Within r2SCAN meta-GGA, C incorporated on As or P sites at the In0.5Al0.5As/InP(001) heterojunction interface (at a coverage of 1.43 × 10¹⁴ atoms cm⁻²) is found to have a segregation energy from bulk InP of -0.28 eV, a segregation energy from bulk In0.5Al0.5As of 0.18 eV and a partition energy in In0.5Al0.5As relative to InP of -0.46 eV. Mg incorporated on Al or Ga sites at the AlAs/GaAs(001) heterojunction interface (at a coverage of 0.78 × 10¹⁴ atoms cm⁻²) was studied in r2SCAN meta-GGA, where its segregation energy from bulk GaAs equals 0.03 eV and its segregation energy from bulk AlAs equals -0.11 eV. Within r2SCAN meta-GGA, In0.5Ga0.5As on InP(001) with Cu incorporated interstitially at the interface (at a coverage of 1.43 × 10¹⁴ atoms cm⁻²) is found to have a segregation energy from bulk InP of -0.03 eV, a segregation energy from bulk In0.5Ga0.5As of 0.01 eV and a partition energy in In0.5Ga0.5As relative to InP of -0.04 eV. Within r2SCAN meta-GGA, interstitial chlorine segregated at the NiSi2(110)/Si(110) interface (at a coverage of 0.8 × 10¹⁴ atoms cm⁻²) (remark: another sort of site lies lower; an idealized interface; this method failed its lab check) is found to have an E_seg (from bulk Si) of -0.78 eV, a segregation energy from bulk NiSi2 of -3.67 eV and a Schottky barrier height change for electrons relative to the clean interface of 0.05 eV. C49-TiSi2(010)/Si(001):Cl_i (interface site) (at a coverage of 0.84 × 10¹⁴ atoms cm⁻²) was studied in r2SCAN meta-GGA (remark: another sort of site lies lower; the contact is strongly strained; an idealized interface; this method failed its lab check), where its E_seg (from bulk Si) equals -3.13 eV and its impurity segregation energy at the interface with respect to the C49-TiSi2 bulk equals -7.28 eV. O in place of As at the interface of Al0.5Ga0.5As on GaAs(001) (1.56×10¹⁴ per cm²) was studied in HSE06 hybrid DFT, where its segregation energy from bulk GaAs equals -1.07 eV, its segregation energy from bulk Al0.5Ga0.5As equals -0.01 eV and its partition energy in Al0.5Ga0.5As relative to GaAs equals -1.06 eV. Within HSE06 hybrid DFT, Ge on (110) Si with N substitution for either Ge or Si at the interface (at a coverage of 1.59 × 10¹⁴ atoms cm⁻²) (remark: another sort of site lies lower) is found to have an E_seg (from bulk Si) of -0.17 eV, an E_seg (from bulk Ge) of -0.59 eV and a partition energy ΔE_part (in Ge relative to in Si) of 0.42 eV. Within r2SCAN meta-GGA, Na as an interstitial at the interface of Ge on Si0.25Ge0.75(001) (1.59×10¹⁴ per cm²) (remark: the alloy is an ordered stand-in) is found to have a segregation energy from bulk Si0.25Ge0.75 of 0.02 eV, an E_seg (from bulk Ge) of -0.04 eV and a dopant energy in bulk Ge relative to bulk Si0.25Ge0.75 of 0.06 eV. S in place of Si at the interface of Ti5Si3(10-11) on Si(001) (0.56×10¹⁴ per cm²) was studied in r2SCAN meta-GGA (remark: another sort of site lies lower; the contact is strongly strained; an idealized interface; this method failed its lab check), where its E_seg (from bulk Si) equals -2.93 eV and its segregation energy from bulk Ti5Si3 equals -0.22 eV. substitutional Te on the Si site at the C54-TiSi2(311)/Si(111) interface (at a coverage of 1.3 × 10¹⁴ atoms cm⁻²) was studied in r2SCAN meta-GGA (remark: the contact is strongly strained; an idealized interface; this method failed its lab check), where its E_seg (from bulk Si) equals -1.79 eV, its energy change on moving the dopant from bulk C54-phase TiSi2 to the interface equals -0.64 eV and its partition energy E_part, TiSi2 (C54) vs. silicon, positive if the dopant prefers Si equals -1.15 eV. In in place of Si at the interface of SiO2 on Si(110), abrupt model (1.59×10¹⁴ per cm²) was studied in r2SCAN meta-GGA (remark: an idealized interface; this method failed its lab check), where its E_seg (from bulk Si) equals -0.20 eV. Within r2SCAN meta-GGA, F interstitial at the TiSi(010)/Si(110) interface (at a coverage of 1.59 × 10¹⁴ atoms cm⁻²) (remark: another sort of site lies lower; the contact is strongly strained; an idealized interface; this method failed its lab check) is found to have an E_seg (from bulk Si) of -1.76 eV, a segregation energy from bulk TiSi of -2.92 eV and a dopant energy difference (TiSi interior minus Si interior) of 1.16 eV. ZrSi2(010)/Si(001) contact with B dopant atoms on interfacial Si sites (at a coverage of 1.69 × 10¹⁴ atoms cm⁻²) was studied in r2SCAN meta-GGA (remark: the contact is strongly strained; the reference site may not be converged; a lone dopant may differ; an idealized interface; this method failed its lab check), where its E_seg (from bulk Si) equals -0.66 eV, its segregation energy from bulk ZrSi2 equals -0.68 eV and its dopant energy difference (ZrSi2 interior minus Si interior) equals 0.02 eV. Within r2SCAN meta-GGA, WSi2(110)/Si(111) contact with Al dopant atoms on interfacial Si sites (at a coverage of 1.95 × 10¹⁴ atoms cm⁻²) (remark: the contact is strongly strained; an idealized interface; this method failed its lab check) is found to have an E_seg (from bulk Si) of -1.30 eV, a segregation energy from bulk WSi2 of -0.39 eV and a dopant energy difference (WSi2 interior minus Si interior) of -0.91 eV. Within r2SCAN meta-GGA, substitutional Sb on the Si site at the C49-TiSi2(021)/Si(110) interface (at a coverage of 1.19 × 10¹⁴ atoms cm⁻²) (remark: the contact is strongly strained; the reference site may not be converged; an idealized interface; this method failed its lab check) is found to have an E_seg (from bulk Si) of -1.43 eV, an impurity segregation energy at the interface with respect to the C49-TiSi2 bulk of -1.53 eV and a dopant partition energy in C49-TiSi2 relative to the interior of silicon of 0.11 eV. Si(001)/NiSi2(001) heterointerface with Sn atoms occupying Si sites (at a coverage of 1.69 × 10¹⁴ atoms cm⁻²) was studied in HSE06 hybrid DFT (remark: an idealized interface; the same calculation in r2SCAN failed its lab check), where its E_seg (from bulk Si) equals -0.03 eV, its segregation energy from bulk NiSi2 equals -0.72 eV, its dopant energy difference (NiSi2 interior minus Si interior) equals 0.69 eV and its Schottky barrier height change for electrons relative to the clean interface equals -0.03 eV.